Simulation summary

r2SCAN shifted to the HSE06 gap + SOC gives BiGaAl2S6 [C2/c] a calculated absorption onset relative to the band gap of 0.00 eV, a direct-transition absorption onset at α = 10 × 10⁴ cm⁻¹ of 2.93 eV, a linear absorption coefficient (direct transitions, 589 nm) of 0.00 per μm and a photovoltaic efficiency limit of a 0.5 μm film from direct optical transitions of 14.6 %.